First-principles data

formula & symmetry & system & expt. & theory & remark & result \\
\hline
HfMnNaS$_{4}$ & Cm & - & - & DFT-r2SCAN & - & sizes of spin moments (with spin-orbit coupling, Mn) 3.76 μB; net spin moment (with spin-orbit coupling) 4.00 μB per formula unit \\
Ba$_{3}$Si$_{2}$P$_{4}$ & C2/c & T = 600 K & - & r²SCAN+rVV10 & - & cubic forces at classical thermal displacements percent of harmonic 28; four phonon percent of heat carrying phonons scattering 20; tunnelling percent of conductivity 26 \\
BaSrCaFeO6 & F-43m & - & - & DFT-PBEsol & - & lowest optical phonon at the zone centre (negative if imaginary) -53.30 cm⁻¹ \\
Hg$_{2}$GeSe$_{4}$ & I$\bar{4}$ & - & - & r²SCAN+SOC & The undoped crystal's own electrons and holes change the coefficient by 10 μV/K or more up to 10¹⁹ per cm³ at 900 K, and the second set's often at heavier doping and lower temperature too. Those values hang on the gap, and on giving electrons and holes the same relaxation time. r2SCAN usually makes a gap too narrow. HSE06 gives these bands a gap of 1.14 eV & undoped Seebeck coefficient with scattering by density of states (600 K) -578 μV/K; undoped Seebeck coefficient with scattering by density of states (900 K) -371 μV/K \\
rhombohedral Ca3SiO5 & R3m & at 600 K & - & DFT-r2SCAN & - & lattice thermal conductivity 1.7 W/(m K); isotopically pure lattice thermal conductivity 1.7 W/(m K); lattice thermal conductivity in 100 nm grains 1.7 W/(m K); lattice thermal diffusivity 0.62 mm²/s; isochoric heat capacity 2.78 MJ/(m³ K); heat capacity weighted anharmonic linewidth percent of frequency 6.1 \\
Sn$_{2}$Pd & Fm$\bar{3}$m & - & - & DFT-r2SCAN & - & bulk modulus 90 GPa \\
KMgCl$_{3}$·6H$_{2}$O & C2/c & - & KMgCl3(H2O)6 (carnallite, Pnna): refractive index 1.475 (at 589 nm, anisotropic crystal), refractive index 1.474 (single crystal, at 589 nm, single listed index) & r²SCAN shifted to the HSE06 gap & - & refractive index at 589 nm (along a) 1.49; refractive index at 589 nm (along c) 1.50; refractive index at 589 nm (along b) 1.52 \\
PdSrP$_{2}$O$_{7}$ & Imma & valence-band holes & - & HSE06+SOC & - & Seebeck coefficient at 300 K (doping 1e+18 per cm³) 664 μV/K; Seebeck coefficient at 300 K (doping 1e+19 per cm³) 466 μV/K; Seebeck coefficient at 300 K (doping 1e+20 per cm³) 265 μV/K; Seebeck coefficient at 300 K (doping 1e+21 per cm³) 51 μV/K \\
alpha-AlLiO$_{2}$ & - & - & - & DFT-r2SCAN & - & electronic permittivity by r2SCAN 2.91 \\
NiZr$_{2}$P$_{2}$ & P6$_{3}$/mmc & - & - & DFT-r2SCAN & - & vibrational free energy (50 K) 45 meV/atom; vibrational free energy (100 K) 43 meV/atom; vibrational free energy (200 K) 30 meV/atom; vibrational free energy (298 K) 9 meV/atom; vibrational free energy (600 K) -99 meV/atom; vibrational free energy (1000 K) -300 meV/atom \\
Sn$_{4}$HgSeTe$_{4}$ & I4mm & - & - & DFT-HSE06 & - & volume 30.7 Å³/atom \\
Ba$_{3}$AsN & C2/m & valence-band holes & - & r²SCAN+SOC & - & highest power factor over relaxation time (300 K) 8.3 ×10¹⁰ W/(m K² s); highest power factor over relaxation time (600 K) 18 ×10¹⁰ W/(m K² s); highest power factor over relaxation time (900 K) 27 ×10¹⁰ W/(m K² s) \\
Sc$_{4}$AsTe$_{3}$ & I4/mmm & - & - & DFT-r2SCAN & - & bulk modulus 69 GPa \\
Ca2MgPtO6 & P21/c & - & - & DFT-r2SCAN & - & rms displacement along one axis at 0 K (Ca) 0.049 Å; rms displacement along one axis at 0 K (Mg) 0.049 Å; rms displacement along one axis at 0 K (Pt) 0.026 Å; rms displacement along one axis at 0 K (O) 0.057 Å \\
GaCaAsO & P6$_{3}$mc & fixed CaAlAsO cell & - & DFT-r2SCAN & - & lowest optical phonon at the zone centre (negative if imaginary) 61.47 cm⁻¹ \\
Ba3CdU2S9 & P-3m1 & - & - & r²SCAN+rVV10 & - & volume 27.1 Å³/atom \\